| compound | symmetry | method | absorptive part of the interband relative permittivity at 0.5 eV | absorptive part of the interband relative permittivity at 0.75 eV | absorptive part of the interband relative permittivity at 1 eV | absorptive part of the interband relative permittivity at 1.25 eV | absorptive part of the interband relative permittivity at 1.5 eV | absorptive part of the interband relative permittivity at 2 eV |
|---|---|---|---|---|---|---|---|---|
| tetragonal Sn2Ag2Ba | I4/mmm, #139 | r2SCAN | 30 | 35 | 26 | 15 | 11 | 9.4 |